When PrCuSn (P63/mmc) is calculated with r2SCAN meta-GGA, the N_5d(E_F) of Pr in states/(eV·Pr atom) is 0.49, the N_3d(E_F) of Cu in states/(eV·Cu atom) is 0.063, the N_5s(E_F) of Sn in states/(eV·Sn atom) is 0.004 and the N_5p(E_F) of Sn in states/(eV·Sn atom) is 0.12.

When Na5Br4Cl (Immm) is calculated with r2SCAN+rVV10, the nearest-neighbour Na–Cl distance is 2.83 angstrom and the nearest-neighbour Na–Br distance is 2.90 angstrom.

When LuYO₄ (Cm) is calculated with GGA-PBEsol, the lowest ω_opt(Γ) (< 0 if imaginary) is 120.2 1/cm, the one-third of the trace of the high-frequency dielectric tensor is 4.284, the κ_l,avg (300 K) is 14.74 W m-1 K-1, the lattice thermal conductivity (κ_xx + κ_yy + κ_zz)/3 at 300 K with one isotope per element is 14.74 W m-1 K-1 and the n_∞ (orientational average) is 2.070.

When SrMgZrPt₂ (I-4m2) is calculated with vdW-DF2, the C33 is 96.15 GPa, the C44 is 19.39 GPa, the Hill-averaged Poisson ratio is 0.348, the polycrystalline longitudinal sound velocity is 3.464 km s⁻¹, the S-wave velocity of the polycrystalline material is 1.674 km s⁻¹ and the elastic-constant Debye temperature T_D is 192.4 K.

We ran r2SCAN meta-GGA on Ba₂TbRuO₆ (Fm-3m) (remark: 4f levels left out) and found that its calculated bandgap is 0.9 eV.

We ran r2SCAN+rVV10 on Fr₄PoS (P4/mmm) and found that its CBM effective mass is 0.27 m₀.

When AuBi(001) (Fddd) (11.6 Å film) is calculated with GGA-PBEsol, the surface energy is 0.4 J m⁻².

We ran r2SCAN meta-GGA on the Cd 3d core level of CdZn₂S₃ (Cc) (reference: cadmium, in space group 194) and found that its BE relative to the VBM is 404.13 eV, its core-level shift is -1.07 eV, its ΔBE (initial-state contribution) is -2.21 eV and its screening contribution to the core-level shift is 1.14 eV.

When Mg2MnSbO6 (P1) is calculated with r2SCAN+U, the second-order elastic constant C45 is -3.6 GPa, the second-order elastic constant C46 is -4.7 GPa and the second-order elastic constant C56 is -1.9 GPa.

When LaZnGeI (R-3m) (+3.6% biaxial strain in the (0001) plane, other dimensions held) is calculated with rev-vdW-DF2, the E_strained − E_unstrained is 20.41 meV per atom and the average in-plane normal stress (+ tensile, − compressive) is 3.133 GPa.

When a (100) slab of IrCu (about 11 Å thick ({111} on the underlying cubic axes), with Al for the outermost Cu) is calculated with DFT-LDA, the vacuum work function is 5.1 eV.

When SrRhIrSn₂ (P4/nmm) is calculated with r2SCAN meta-GGA, the ħω_p is 3.35 eV, the root mean square (RMS) electron velocity on the Fermi surface is 4.61 ×10⁵ m/s, the ρ_0λ product is 21.7 ×10⁻¹⁶ Ω m², the lowest plasma frequency ω_p is 2.00 eV, the maximum plasma energy ħω_p is 3.85 eV and the ρλ along the most favorable axis is 16.5 ×10⁻¹⁶ Ω m².

When delafossite ScCuO₂ (R-3m) (+1.5% biaxial strain in the (11-20) plane) is calculated with GGA-PBEsol, the lowest ω_opt(Γ) (< 0 if imaginary) is 135.1 1/cm.

When TaMo₃N₆(0001) (P6₃/mcm) is calculated with r2SCAN meta-GGA, the vacuum work function is 7.0 eV.

When hole transport in MgSeO₄ (Cmcm) is calculated with r2SCAN with spin–orbit coupling, the S at carrier concentration 1e+18 cm⁻³ and T = 600 K is 772 μV/K, the S at carrier concentration 1e+19 cm⁻³ and T = 600 K is 574 μV/K, the S at carrier concentration 1e+20 cm⁻³ and T = 600 K is 378 μV/K and the S at carrier concentration 1e+21 cm⁻³ and T = 600 K is 196 μV/K.

We ran HSE06 hybrid DFT on NaTl₂RuCl₆ (Fm-3m) and found that its magnitude of the largest Ru magnetic moment within atomic spheres is 0.75 Bohr magnetons.